Calculated properties

orthorhombic CuPdZn2 in Pmmn | r2SCAN | field gradient Vzz (Pd): 0.91 ×10²¹ V/m² | field gradient's asymmetry (Pd): 0.86 | quadrupole coupling size (Pd): 14.5 MHz | highest NQR line (Pd): 3.92 MHz | field gradient Vzz (Cu): -1.56 ×10²¹ V/m² | field gradient's asymmetry (Cu): 0.87
monoclinic Ga3Hf4N3Zr2 in C2/c | r2SCAN | field gradient Vzz (Zr): 2.36 ×10²¹ V/m² | field gradient's asymmetry (Zr): 0.30 | quadrupole coupling size (Zr): 10.1 MHz | highest NQR line (Zr): 2.96 MHz
trigonal AgCdF6Ga in P-31c | r2SCAN | field gradient Vzz (Ag): 1.64 ×10²¹ V/m² | field gradient's asymmetry (Ag): 0.00 | field gradient Vzz (Cd): 7.16 ×10²¹ V/m² | field gradient's asymmetry (Cd): 0.00 | field gradient Vzz (Ga): 1.19 ×10²¹ V/m² | field gradient's asymmetry (Ga): 0.00
monoclinic Ba2Nb6O21Te2 in C2/m | r2SCAN | field gradient Vzz (Ba): 10.2 ×10²¹ V/m² | field gradient's asymmetry (Ba): 0.04 | quadrupole coupling size (Ba): 58.2 MHz | highest NQR line (Ba): 29.1 MHz | field gradient Vzz (Te): -47.9 ×10²¹ V/m² | field gradient's asymmetry (Te): 0.04
Fe6Co in R-3 | r2SCAN | field gradient Vzz (Fe): -1.01 ×10²¹ V/m² | field gradient's asymmetry (Fe): 0.51 | field gradient Vzz (Co): 2.21 ×10²¹ V/m² | field gradient's asymmetry (Co): 0.00 | quadrupole coupling size (Co): 22.4 MHz | highest NQR line (Co): 4.80 MHz
orthorhombic FrK3S2 in Pmc21 | r2SCAN+rVV10 | field gradient Vzz (Fr): 14.6 ×10²¹ V/m² | field gradient's asymmetry (Fr): 0.01
hexagonal Cl3O6Pr3W in P63/m | r2SCAN | field gradient Vzz (Cl): -3.75 ×10²¹ V/m² | field gradient's asymmetry (Cl): 0.57 | quadrupole coupling size (Cl): 7.41 MHz | highest NQR line (Cl): 3.90 MHz
monoclinic CdH6N2S in C2/c | r2SCAN+rVV10 | field gradient Vzz (S): -5.68 ×10²¹ V/m² | field gradient's asymmetry (S): 0.84 | quadrupole coupling size (S): 9.52 MHz | highest NQR line (S): 5.29 MHz
monoclinic Au2Cs4HRb in C2/m | r2SCAN | field gradient Vzz (Rb): 2.27 ×10²¹ V/m² | field gradient's asymmetry (Rb): 0.02 | quadrupole coupling size (Rb): 7.32 MHz | highest NQR line (Rb): 3.66 MHz | field gradient Vzz (H): 0.02 ×10²¹ V/m²
hexagonal AsSc2Te in P63/mmc | r2SCAN | field gradient Vzz (Sc): -0.31 ×10²¹ V/m² | field gradient's asymmetry (Sc): 0.00 | quadrupole coupling size (Sc): 1.66 MHz | highest NQR line (Sc): 0.356 MHz | field gradient Vzz (As): 1.49 ×10²¹ V/m² | field gradient's asymmetry (As): 0.00
ScPuI4 in P2/m | r2SCAN+rVV10 | field gradient Vzz (Sc): -1.60 ×10²¹ V/m² | field gradient's asymmetry (Sc): 0.71 | quadrupole coupling size (Sc): 8.51 MHz | highest NQR line (Sc): 1.73 MHz
trigonal K2PbSb2Sn in P3m1 | r2SCAN+rVV10 | field gradient Vzz (Pb): -1.12 ×10²¹ V/m² | field gradient's asymmetry (Pb): 0.00 | field gradient Vzz (Sn): -2.17 ×10²¹ V/m² | field gradient's asymmetry (Sn): 0.00
hexagonal B6Mg2Mo in P6/mmm | r2SCAN | field gradient Vzz (Mg): -0.08 ×10²¹ V/m² | field gradient's asymmetry (Mg): 0.07 | quadrupole coupling size (Mg): 0.367 MHz | highest NQR line (Mg): 0.110 MHz | field gradient Vzz (Mo): 4.72 ×10²¹ V/m² | field gradient's asymmetry (Mo): 0.02
rhombohedral Ca2Cu2Ge2Sr in R-3m | r2SCAN | field gradient Vzz (Ge): 4.66 ×10²¹ V/m² | field gradient's asymmetry (Ge): 0.00 | quadrupole coupling size (Ge): 22.1 MHz | highest NQR line (Ge): 3.68 MHz
rhombohedral Na4O8Rh3Tl in R-3m | r2SCAN | field gradient Vzz (Tl): 17.7 ×10²¹ V/m² | field gradient's asymmetry (Tl): 0.00 | field gradient Vzz (Rh): 4.93 ×10²¹ V/m² | field gradient's asymmetry (Rh): 0.28
orthorhombic HgSe in Pnma | r2SCAN+rVV10 | field gradient Vzz (Se): -10.3 ×10²¹ V/m² | field gradient's asymmetry (Se): 0.48
orthorhombic Nd3O7Re in Cmcm | r2SCAN | field gradient Vzz (Re): -17.4 ×10²¹ V/m² | field gradient's asymmetry (Re): 0.25 | quadrupole coupling size (Re): 816 MHz | highest NQR line (Re): 242 MHz
monoclinic Ba6Br3PTe2 in C2/m | r2SCAN+rVV10 | field gradient Vzz (P): 0.84 ×10²¹ V/m² | field gradient's asymmetry (P): 0.11 | field gradient Vzz (Te): 3.48 ×10²¹ V/m² | field gradient's asymmetry (Te): 0.05
orthorhombic CuO2Rb in Cmcm | r2SCAN | field gradient Vzz (Rb): 3.25 ×10²¹ V/m² | field gradient's asymmetry (Rb): 0.34 | quadrupole coupling size (Rb): 10.5 MHz | highest NQR line (Rb): 5.35 MHz | field gradient Vzz (Cu): -10.5 ×10²¹ V/m² | field gradient's asymmetry (Cu): 0.21
monoclinic Gd2LiMoO6 in C2/m | r2SCAN+U | field gradient Vzz (Li): 0.144 ×10²¹ V/m² | field gradient's asymmetry (Li): 0.33 | quadrupole coupling size (Li): 0.140 MHz | highest NQR line (Li): 0.071 MHz | field gradient Vzz (Gd): -14.1 ×10²¹ V/m² | field gradient's asymmetry (Gd): 0.43
orthorhombic Fr2LiNbSe4 in Fddd | r2SCAN+rVV10 | field gradient Vzz (Fr): 5.53 ×10²¹ V/m² | field gradient's asymmetry (Fr): 0.31 | field gradient Vzz (Li): -0.047 ×10²¹ V/m² | field gradient's asymmetry (Li): 0.33 | quadrupole coupling size (Li): 0.045 MHz | highest NQR line (Li): 0.023 MHz
orthorhombic C10H6Br2 in Pnma | r2SCAN+rVV10 | field gradient Vzz (Br): 74.4 ×10²¹ V/m² | field gradient's asymmetry (Br): 0.06 | quadrupole coupling size (Br): 556 MHz | highest NQR line (Br): 278 MHz
tetragonal CaIn3Sc2 in P4/mmm | r2SCAN | field gradient Vzz (Ca): -0.63 ×10²¹ V/m² | field gradient's asymmetry (Ca): 0.00 | quadrupole coupling size (Ca): 0.621 MHz | highest NQR line (Ca): 0.133 MHz | field gradient Vzz (Sc): 0.89 ×10²¹ V/m² | field gradient's asymmetry (Sc): 0.00
orthorhombic Ag2CuPd6 in Fmmm | r2SCAN | field gradient Vzz (Cu): -0.48 ×10²¹ V/m² | field gradient's asymmetry (Cu): 0.31 | quadrupole coupling size (Cu): 2.56 MHz | highest NQR line (Cu): 1.30 MHz | field gradient Vzz (Ag): -2.03 ×10²¹ V/m² | field gradient's asymmetry (Ag): 0.11